| crystal | space group | functional | remark | result |
|---|---|---|---|---|
| Ti2CuAl | Cmmm | EAM (force field) | - | cell volume (8 atoms) 128.1 Å³ |
| ScInGa2N4 | Pc | r²SCAN | - | cell volume 209.0 Å³; number of atoms in the cell 16; volume per atom 13.06 Å³ |
| CdSnSbP | Cc | r2SCAN+rVV10 | - | cell volume 471.0 Å³; number of formula units Z 4 |
| MoNb2N3 | P63/mmc | r²SCAN | - | cell volume 125.4 Å³; number of atoms in the cell 12; volume per atom 10.45 Å³ |
| Ti5Ge | Cmcm | r²SCAN | - | cell volume 405.8 Å³; number of formula units Z 4 |
| BeZnCd2S2Se2 | Pm | PET-OMAD-S (machine-learned potential) | - | cell volume (Z = 1) 175.0 Å³; volume per atom 21.87 Å³ |
| elemental rhodium | Fm-3m | r²SCAN | - | cell volume (4 atoms) 55.07 Å³ |
| AgScSe2 | P-3m1 | r²SCAN | - | cell volume 87.12 Å³; number of formula units Z 1; volume per atom 21.78 Å³ |
| Sn7Ge6Pb2Si | Pm | LDA | - | cell volume 450.6 Å³; number of formula units Z 1; volume per atom 28.16 Å³ |
| VTiTaC3 | I4mm | PET-OMat-S (machine-learned potential) | - | cell volume 122.8 Å³; number of formula units Z 2 |
| Na2CN2 | C2/m | HSE06 | - | cell volume 130.8 Å³; number of atoms in the cell 10 |
| antimony sesquioxide | Iba2 | r2SCAN+rVV10 | - | cell volume (Z = 4) 326.0 Å³; volume per atom 16.30 Å³ |
| Na8Tl2ClF7Br2 | Pm | PBEsol | - | cell volume (Z = 1) 353.4 Å³ |
| Bi4TeSe5 | P-3m1 | r2SCAN+rVV10 | - | cell volume 305.4 Å³; number of atoms in the cell 10; volume per atom 30.54 Å³ |
| LaY4In5 | P4/mmm | PBEsol | - | cell volume (Z = 1) 262.0 Å³ |
| Hg2P2Se6 | C2/c | r2SCAN+U+rVV10 | - | cell volume 4453 Å³; number of formula units Z 16 |
| rock-salt stannous telluride | Fm-3m | LAK | - | cell volume 278.9 Å³; number of formula units Z 4 |
| La3Pd4Pt2Si6 | P4mm | r²SCAN | - | cell volume (Z = 2) 550.2 Å³ |
| gamma′-Ni3Al | Pm-3m | r²SCAN | - | cell volume (Z = 1) 43.85 Å³ |
| Hg2Zn3S2Te3 | Cm | SevenNet-l3i5+D3(BJ) (machine-learned potential) | - | cell volume 546.0 Å³; number of formula units Z 2; volume per atom 27.30 Å³ |
| Y7NiPd2 | Cmc21 | BEEF-vdW | - | cell volume (40 atoms) 1071 Å³ |
| Li4Np3TiS8 | R-3m | r²SCAN | - | cell volume (hexagonal axes) 974.9 Å³; number of atoms in the cell 48 |
| Ba2AgCu | R3m | BEEF-vdW | - | cell volume (hexagonal axes, Z = 3) 482.9 Å³; volume per atom 40.24 Å³ |
| Sc2ZrN2 | Immm | TM | - | cell volume (Z = 2) 141.7 Å³ |
| Cu2TeCl2 | P-1 | r2SCAN+rVV10 | - | cell volume 212.3 Å³; number of atoms in the cell 10; volume per atom 21.23 Å³ |
| RuCo7 | P4/mmm | SevenNet-l3i5 (machine-learned potential) | - | cell volume 89.25 Å³; number of formula units Z 1 |
| Sb4SeTe5 | P2/m | vdW-DF-C09 | - | cell volume (10 atoms) 311.1 Å³; volume per atom 31.11 Å³ |
| AgCuSi | P-6m2 | PBEsol | - | cell volume (Z = 1) 42.85 Å³ |
| platinum manganese | Pmma | PET-OMat-S (machine-learned potential) | doubtful: it relaxed to a cell whose proportions differ from the given one's by over 8% | cell volume (Z = 2) 60.85 Å³ |
| CsNbTe2 | P63/mmc | r²SCAN | - | cell volume (8 atoms) 249.4 Å³ |
| Ca2Cl3Br | P3m1 | PET-MAD-S 1.6+D3(BJ) (machine-learned potential) | - | cell volume 171.7 Å³; number of formula units Z 1; volume per atom 28.62 Å³ |
| In2SbAs | P-4m2 | SevenNet-0 (machine-learned potential) | - | cell volume 131.9 Å³; number of formula units Z 1 |